Computed values

| Compound | Space group | Theory | Result |
|---|---|---|---|
| trigonal Rb2PdC2 | No. 164 | PBE | lowest zone-centre optic mode frequency (negative when imaginary) 37.91 1/cm; orientationally averaged electronic relative permittivity εr,∞ 5.041; directionally averaged long-wavelength refractive index 2.245 |
| monoclinic AgLaPdO4 | No. 15 | PBE | net spin moment 0.00 μB/atom |
| orthorhombic Y3GaO6 | No. 36 | r2SCAN | average electron effective mass 0.50 mₑ |
| monoclinic Ba4Ge2Se4Te3S | No. 6 | PBEsol | ΔH_mix relative to Ba2GeSe2Te2 (P21/m) and Ba2GeSe2S2 (P21/m) 7.726 meV per atom; orientationally averaged effective hole mass (harmonic average) 0.389 mₑ |